We ran r2SCAN meta-GGA on TbPdIn (P$\bar{6}$2m, hexagonal) and found that its conventional cell volume is 196.1 Å³ and its number of atoms in the cell is 9.

When rocksalt TiN (Fm$\bar{3}$m, cubic) is calculated with DFT (PBEsol), the conventional cell volume is 74.72 Å³, the number of formula units Z is 4 and the volume per atom is 9.341 Å³.

When Sc3In2N5 (I4/mmm) is calculated with PET-OMat-S+D3(BJ) (machine-learned potential), the conventional cell volume is 237.1 Å³ and the number of formula units Z is 2.

We ran MS0 on TaRu$_{3}$Al$_{2}$ (P4/mmm, tetragonal) and found that its conventional cell volume is 84.45 Å³, its number of formula units Z is 1 and its volume per atom is 14.08 Å³.

When RuPt$_{2}$ (Immm, orthorhombic) is calculated with r²SCAN+rVV10, the conventional cell volume is 87.04 Å³ and the number of formula units Z is 2.

We ran r²SCAN+rVV10 on KAgS (P6$_{3}$/mmc, hexagonal) and found that its conventional cell volume (Z = 2) is 144.7 Å³ and its volume per atom is 24.12 Å³.

When SrCaO$_{2}$ (R$\bar{3}$m, rhombohedral) is calculated with r2SCAN meta-GGA, the conventional cell volume (hexagonal axes) is 185.0 Å³ and the number of atoms in the cell is 12.

We ran r2SCAN meta-GGA on Cs8RbAuO (Cmcm) and found that its conventional cell volume is 3496 Å³ and its number of atoms in the cell is 44.

We ran r²SCAN+D3(BJ)-ATM on V$_{5}$Ga (Cmmm, orthorhombic) and found that its conventional cell volume is 159.1 Å³ and its number of atoms in the cell is 12.

When D022 TaAl3 (I4/mmm) is calculated with DFT (PBEsol), the conventional cell volume is 124.7 Å³, the number of atoms in the cell is 8 and the volume per atom is 15.58 Å³.

When Pd5PtAg2 (Immm) is calculated with EAM (force field), the conventional cell volume (16 atoms) is 241.4 Å³.

We ran TM on Rh$_{2}$Al$_{3}$ (P$\bar{3}$m1, trigonal) and found that its conventional cell volume (5 atoms) is 75.98 Å³.